Simulation summary

| crystal | symmetry | method | result |
|---|---|---|---|
| CaAl2PbO6 | P4/mmm, no. 123 | r2SCAN+rVV10 | volume of the unit cell 102.9 Å³; number of atoms in the cell 10 |
| Ga4TeSeS2 | P3m1, no. 156 | PBE+D3(BJ) | volume of the unit cell 193.2 Å³; number of formula units Z 1 |
| Cu2CdIn2Se5 | Cm, no. 8 | SG4 | volume of the unit cell (Z = 2) 497.4 Å³ |
| Hf2AuCu | P4/mmm, no. 123 | rMS-RPBEl | volume of the unit cell (Z = 1) 71.28 Å³; volume per atom 17.82 Å³ |
| Na3Ba13Ir4 | Im-3m, no. 229 | r2SCAN+rVV10 | volume of the unit cell (Z = 2) 1851 Å³ |
| Sc3Pd2Zn | P4/mmm, no. 123 | r2SCAN | volume of the unit cell 108.1 Å³; number of atoms in the cell 6 |
| Ba2ZrTiS6 | Pc, no. 7 | r2SCAN | volume of the unit cell 476.2 Å³; number of formula units Z 2; volume per atom 23.81 Å³ |
| wolframite InTaO4 | P2/c, no. 13 | SCAN | volume of the unit cell 143.9 Å³; number of formula units Z 2; volume per atom 11.99 Å³ |
| Mg3S2Se | P3m1 | r2SCAN | volume of the unit cell (Z = 1) 143.1 Å³ |
| C18H10I2O2S2 | P21/c, no. 14 | HSE06+D3(BJ) | volume of the unit cell (Z = 2) 863.2 Å³; volume per atom 12.69 Å³ |
| La2NiSiTe6 | P4/mmm, no. 123 | PET-OMat-S (machine-learned potential) | volume of the unit cell (Z = 1) 291.2 Å³ |
| NdMgPO | R-3m, no. 166 | PBEsol | volume of the unit cell (hexagonal axes, Z = 6) 438.5 Å³ |
| AgPdSi2 | Cmcm, no. 63 | optB88-vdW | volume of the unit cell (Z = 4) 271.0 Å³ |
| Tl3CrNp3Se8 | R-3m | r2SCAN+rVV10 | volume of the unit cell (hexagonal axes, Z = 3) 1346 Å³ |
| AuSnAs | C2, no. 5 | OFR2 | volume of the unit cell (Z = 4) 294.4 Å³ |
| ordered PbHf0.5Zr0.5O3 | R3m, no. 160 | SevenNet-0 (machine-learned potential) | volume of the unit cell (hexagonal axes) 448.7 Å³; number of atoms in the cell 30; volume per atom 14.96 Å³ |